Simulation summary

Formula & Space group & Theory & Remark & Result \\
\hline
orthorhombic EuRuIrGe2 & #22 & PBEsol & another spin order may be lower & total magnetic moment 6.78 μB per formula unit \\
monoclinic Y6N5 & #12 & r2SCAN & - & magnetic moment per formula unit 0.00 μB \\
orthorhombic SrLaFeO4 & #63 & PBEsol & another spin order may be lower & net magnetic moment 3.62 μB/formula unit \\
orthorhombic SrThRh2 & #59 & r2SCAN & - & net magnetisation 0.00 μB per formula unit \\
NaV2Se4 & Pnnm & r2SCAN & - & magnetic moment 0.00 μB per formula unit \\
cubic HfCo2In & #225 & optB86b-vdW & other calculations of this phase find no net moment & total spin moment 1.02 μB/formula unit \\
Co2MoAl & Fm-3m & PBEsol & - & total spin moment 2.47 μB per formula unit \\
AgBe2AlO4 & P-3m1 & r²SCAN+rVV10 & - & magnetic moment 0.00 μB per formula unit \\
tetragonal ThPaZr2Sb2 & #107 & r2SCAN & - & total spin moment 0.00 μB/formula unit \\
monoclinic Na4Li8Sn3Te12 & #5 & HSEsol & - & magnetic moment 0.00 μB per formula unit \\
MnFeAu4Pd3 & Cm & TASK & another spin order may be lower & net moment 8.40 μB/formula unit \\
tetragonal Ni2RhCu & #123 & r2SCAN & - & total spin moment 2.3 μB per formula unit \\
monoclinic Ca3LaGaSb4 & #11 & r2SCAN & - & total spin moment per formula unit 0.00 μB \\
trigonal MgSnCl6 & #149 & r²SCAN+rVV10 & - & total spin moment 0.00 μB per formula unit \\
orthorhombic LuCuO3 & #40 & r²SCAN+U & - & total spin moment per formula unit 0.00 μB \\
rhombohedral ZnGd3O & #166 & PBEsol & - & total magnetic moment 0.00 μB per formula unit \\
orthorhombic AcIr2B2 & #70 & PBE & - & net moment 0.00 μB/formula unit \\
cubic BaScO3 & #221 & r2SCAN & - & net moment per formula unit 1.0 μB \\
tetragonal Al8Ge & #139 & r2SCAN & - & net magnetic moment 0.00 μB per formula unit \\
hexagonal Zn3ScN3 & #193 & r2SCAN & - & magnetic moment 0.00 μB per formula unit \\
orthorhombic BaFePu2N4 & #63 & r2SCAN & - & net moment 4.0 μB/formula unit \\
rhombohedral Ca2MgZnAs2Se & #160 & r2SCAN & - & total magnetic moment 0.00 μB/formula unit \\
trigonal Ni5Cu4 & #164 & r2SCAN & the magnetic order is undecided & total magnetic moment 3.45 μB/formula unit \\
rhombohedral ScIrTe6 & #148 & r2SCAN & - & total spin moment 0.00 μB/formula unit \\